Within DFT-r2SCAN, SnZn2Hf2 (No. 65) is found to have a hyperbolic bandwidth of 0.00 eV and a mean interband ε″ (800–2500 nm) of 34.
VLi3Cl6 (No. 5) was studied in r²SCAN+U, where its electric field gradient Vzz at V equals 7.52 ×10²¹ V/m², its vanadium electric field gradient (EFG) asymmetry parameter equals 0.49, its V quadrupolar coupling constant CQ (absolute value) equals 9.46 MHz and its maximum vanadium nuclear quadrupole resonance (NQR) frequency equals 1.98 MHz.
Within r²SCANh, AgCuGeS2Te (No. 8) (+3% (010) biaxial strain, out-of-plane dimension fixed) is found to have a calculated Eg of 1.0 eV.
Within DFT-r2SCAN, CaSnO2S (P4mm) is found to have a mean net atomic charge of Ca from Bader analysis of 1.58 e, a mean net atomic charge of Sn from Bader analysis of 2.31 e, a mean net atomic charge of O from Bader analysis of -1.35 e and a mean net atomic charge of S from Bader analysis of -1.19 e.
Within r²SCAN+U, VZrO4 (No. 13) is found to have an rms atomic displacement of zirconium per Cartesian direction at 298 K of 0.056 Å, an rms atomic displacement of vanadium per Cartesian direction at 298 K of 0.057 Å and an rms atomic displacement of oxygen per Cartesian direction at 298 K of 0.069 Å.
S on O's site in amorphous HfO2 (mean over sites) was studied in DFT-HSE06 (remark: this method failed its lab check; a learned potential made the glass), where its effective correlation energy U for charge state +1 equals -1.63 eV.
KVO3 (potassium vanadium trioxide) (No. 57) was studied in DFT-r2SCAN, where its average on-site IFC (K) equals 37 N/m, its average on-site IFC (V) equals 795 N/m and its average on-site IFC (O) equals 254 N/m.
A sheet of Te2As2S (two layers, parallel, Te over S) was studied in r²SCAN+D3(BJ), where its interlayer binding energy of the bilayer equals 0.346 J/m2.
GaInCuKTe4 (No. 82) was studied in r²SCAN+rVV10+SOC (remark: doubtful: it relaxed to a cell whose proportions differ from the given one's by over 8%), where its volume per atom equals 32 Å³/atom.
Within M05, PbMg2S3 (No. 164) ((0001) plane strained biaxially by +1%) is found to have a calculated min. direct gap of 3.256 eV.
Within DFT-r2SCAN, Ag2Pt4Pd3 (No. 156) is found to have a volume per atom of 16 Å³/atom.
pyroxene NaGe2VO6 was studied in r²SCAN+U, where its vibrational free energy at 50 K equals 73 meV per atom, its vibrational free energy at 100 K equals 72 meV per atom, its vibrational free energy at 200 K equals 64 meV per atom, its vibrational free energy at 298 K equals 48 meV per atom, its vibrational free energy at 600 K equals -33 meV per atom and its vibrational free energy at 1000 K equals -195 meV per atom.
Pb15TiO17 (Pmm2) was studied in DFT-HSE06, where its calculated Eg equals 1.9 eV.
Within a dielectric-dependent hybrid + spin-orbit coupling, the PbSnxTi1−xO3 (x = 0.5)–KxNa1−xSbO3 (x = 0.5) heterointerface on K0.5Na0.5SbO3(001) is found to have a barrier height for holes going from the first layer to the second layer of 1.54 eV, a calculated Eg(first layer) of 3.05 eV and a calculated Eg(second layer) of 2.58 eV.
Within r²SCAN with HSE06 band edges, an O vacancy defect in α-monocalcium silicate (No. 15) (Wyckoff site 8f, x = 0.15, y = 0.15, z = 0.19) (remark: further charges may be stable) is found to have a donor level (+/0) above Ev of 3.04 eV and a donor ionization energy (+/0) of 3.50 eV.
Within DFT-r2SCAN, a neutral Cu vacancy defect in IrCuCa3O6 (No. 15) (Cu-rich conditions) is found to have a defect formation energy of 0.5 eV.
Ga3ZnY2 (No. 69) was studied in DFT-r2SCAN, where its bare conduction-electron plasma energy Ep equals 4.23 eV, its unscreened plasma energy (minimum over polarisation directions) equals 3.95 eV, its lowest plasmon frequency equals 14.31 eV, its solar absorptance of an opaque sample equals 45 %, its visible light transmittance of a 10 nm film equals 31 % and its hyperbolic bandwidth equals 0.00 eV.
Within DFT-HSE06, the (101) surface of SnIn2Ag2 (No. 127) (film thickness 9.1 Å) is found to have a calculated Eg of 0.0 eV.
Within PET-MAD-S 1.6+D3(BJ) (machine-learned potential), Ba3As2S8 (No. 164) is found to have a Hill-averaged shear modulus GH of 16.85 GPa, an E_Hill of 43.70 GPa, an elastic stiffness coefficient c11 of 54.26 GPa, an elastic stiffness coefficient c12 of 29.90 GPa, an elastic stiffness coefficient c13 of 15.03 GPa and an elastic stiffness coefficient c33 of 98.08 GPa.
Bi2SnZnCs4Te2 (No. 115) was studied in DFT-HSE06, where its mass density equals 5.38 g/cc and its energy relative to competing phases equals 201 meV per atom.
Within r²SCAN+rVV10, C16H17AlBrNS (No. 2) is found to have an energy above hull (E_hull) of 245 meV per atom, a cohesive energy of 4.80 eV/atom and a mass density of 1.57 g/cc.
CrLi3H6 (No. 12) was studied in PBEsol+SOC, where its maximum local spin moment equals 2.822 Bohr magnetons and its maximum absolute m_orb over all atomic sites equals 0.014 Bohr magnetons.
Within r²SCAN+rVV10, Rb4OTe (No. 63) is found to have an electric field gradient Vzz at O of 2.01 ×10²¹ V/m², an oxygen electric field gradient (EFG) asymmetry parameter of 0.67, an O quadrupolar coupling constant CQ (absolute value) of 1.24 MHz, a maximum oxygen nuclear quadrupole resonance (NQR) frequency of 0.347 MHz, an electric field gradient Vzz at Te of -3.49 ×10²¹ V/m² and a tellurium electric field gradient (EFG) asymmetry parameter of 0.90.
La2MnIr4Ga3 (P-4m2) was studied in DFT-r2SCAN, where its DOS at the Fermi level (SOC included) equals 0.41 per eV per atom.